Compound & Method & Remark & Index of refraction at 1550 nm \\
\hline
melt-quenched amorphous Ge–As–Te (20 at.% Ge, 19 at.% As and 61 at.% Te) & r2SCAN with HSE06's shift & a learned potential made the glass & 4.453 \\
melt-quenched amorphous As–Sb–Te (18 at.% As, 29 at.% Sb and 53 at.% Te) & r2SCAN with HSE06's shift & a learned potential made the glass & 5.105 \\